Computed values

Calculations on the 99Ru Mössbauer spectrum of tetragonal ZnRuNi2 (P4/mmm) with DFT (r2SCAN) yield an isomer shift against Ru metal (Ru) of 0.00 mm/s, a quadrupole coupling (Ru) of -0.05 mm/s, a field gradient Vzz (Ru) of -0.68 ×10²¹ V/m² and a field gradient's asymmetry (Ru) of 0.00.